First-principles data

When monoclinic CuAuSi₂ (P2/m) is calculated with DFT-r2SCAN, the shear modulus G is 43.6 GPa, the E is 114 GPa, the Poisson ratio is 0.31, the calculated density is 7.64 g/cm3, the K is 78.7 GPa and the universal anisotropy index (5G_V/G_R + K_V/K_R − 6) is 3.4.
When K2YbCdAs2 (P-4m2) is calculated with r2SCAN+rVV10, the shear modulus G is 17.0 GPa, the E is 43.0 GPa, the Poisson ratio is 0.26, the calculated density is 4.94 g/cm3, the K is 30.3 GPa and the universal anisotropy index (5G_V/G_R + K_V/K_R − 6) is 0.67.
We ran DFT-r2SCAN on tetragonal La₂MnIr₃Si₄ (P4̄m2) and found that its shear modulus G is 54.9 GPa, its E is 146 GPa, its Poisson ratio is 0.33, its calculated density is 9.51 g/cm3, its K is 147 GPa and its universal anisotropy index (5G_V/G_R + K_V/K_R − 6) is 0.47.
When orthorhombic TmNiGa (Pnma) is calculated with DFT-r2SCAN, the shear modulus G is 32.8 GPa, the E is 89.2 GPa, the Poisson ratio is 0.36, the calculated density is 9.66 g/cm3, the K is 106 GPa and the universal anisotropy index (5G_V/G_R + K_V/K_R − 6) is 1.2.
We ran DFT-r2SCAN on monoclinic EuNiGe (P2₁/c) and found that its shear modulus G is 28.1 GPa, its E is 73.3 GPa, its Poisson ratio is 0.30, its calculated density is 7.74 g/cm3, its K is 60.8 GPa and its universal anisotropy index (5G_V/G_R + K_V/K_R − 6) is 0.62.
When LaMgRuIn3 (Pmma) is calculated with DFT-r2SCAN, the shear modulus G is 35.2 GPa, the E is 90.6 GPa, the Poisson ratio is 0.29, the calculated density is 7.36 g/cm3, the K is 70.2 GPa and the universal anisotropy index (5G_V/G_R + K_V/K_R − 6) is 0.94.
When monoclinic Zr₂CoRh (P2₁/m) is calculated with DFT-r2SCAN, the shear modulus G is 48.7 GPa, the E is 131 GPa, the Poisson ratio is 0.35, the calculated density is 8.32 g/cm3, the K is 143 GPa and the universal anisotropy index (5G_V/G_R + K_V/K_R − 6) is 0.40.
When orthorhombic LuCuS₂ (Pnma) is calculated with DFT-r2SCAN, the shear modulus G is 38.0 GPa, the E is 98.5 GPa, the Poisson ratio is 0.30, the calculated density is 6.38 g/cm3, the K is 79.9 GPa and the universal anisotropy index (5G_V/G_R + K_V/K_R − 6) is 0.19.